First-principles data

According to DFT (r2SCAN), Ca2Pt4CuGa3 (P-4m2, #115) has a resistivity times mean free path along worst axis of 19.3 ×10⁻¹⁶ Ω m². At the r2SCAN+U level, CuCo2O4 (R3m) shows a volume of 9.5 Å³ per atom. At the DFT (r2SCAN) level, CoNb3S6 (P6322) shows a highest phonon frequency of 417 cm-1, a mean phonon frequency of 259 cm-1, a Debye temperature of the mean phonon frequency of 496 K, a widest phonon gap of 67 cm-1, a zero point energy of 48.1 meV/atom and an isochoric specific heat at 298 K of 0.409 J/(g K). At the DFT (r2SCAN) level, VNiPd (Pmmn, #59) shows a mean Bader charge (V) of 1.10 e, a mean Bader charge (Ni) of -0.47 e and a mean Bader charge (Pd) of -0.64 e. According to r2SCAN+rVV10, C24H22Cl6N6O4Zn (C2, #5) has an energy above hull of 336 meV/atom, a cohesive energy of 4.75 eV/atom and a density of 1.74 g/cm³. According to DFT (r2SCAN), CrRh6Ga (P4/mmm, #123) has an electrons per atom (filled shells, Ga 4p) of 2.1 and a band centre from the Fermi level (filled shells, Ga 4p) of -3.98 eV. At the DFT (r2SCAN) level, CePt3 (Pm-3m, #221) shows an interband ε2 (3 eV) of 28 and an interband ε2 (5 eV) of 12. At the r2SCAN+rVV10 level, V2CrCo6Al3 (Immm) shows a density of states within about 0.4 eV of the Fermi level of 0.413 states/eV per atom, a spin polarisation near the Fermi level of 89.39 %, a largest spin moment on one atom of 2.283 μB and an energy of mixing from CrCo2Al and VCo2Al in the Fm-3m structure of -16.71 meV/atom. According to r2SCAN+rVV10, R-3c RhF3(01-12)/Pmc2_1 AlInN2(010) [wurtzite (10-10)] has a work of separation of 1.60 J/m², a shortest distance across of 2.04 Å and an interface dipole of 2.72 eV. According to r2SCAN shifted to the HSE06 gap, Ag3AsS4 (I-42m, #121) has a computed onset above band gap of 0.03 eV, an onset of direct absorption at 10 per μm of 2.23 eV, a direct absorption at 589 nm of 7.6 per μm and an efficiency of an ideal solar cell 0.5 μm thick by direct absorption of 30.3 %. At the DFT (r2SCAN) level, Ti2Ni2PtCuAl2 (P-4m2) shows a wavelength (dip in reflectance) of 650 nm and a reflectance (dip in reflectance) of 41 %. According to DFT (r2SCAN), Ca2Ni4AlSi3 (P-4m2) has a mean Bader charge (Ca) of 1.38 e, a mean Bader charge (Ni) of -0.98 e, a mean Bader charge (Al) of 1.65 e and a mean Bader charge (Si) of -0.17 e. According to r2SCAN+U, YTi3O6 (Ia-3, #206) has a formation energy of -3.30 eV per atom. According to DFT (r2SCAN), Mn3Ni12Cu (P4/mmm, #123) has a resistivity times mean free path along worst axis of 13.4 ×10⁻¹⁶ Ω m² and a spin polarisation of current of 50 %. At the DFT (r2SCAN) level, Zr8Ge2C3N3 (P-3m1, #164) shows a volume of 14.4 Å³ per atom. At the DFT (r2SCAN) level, a (10-11)-oriented CaGeO3 surface (R-3, #148) shows a surface energy of 0.95 J/m².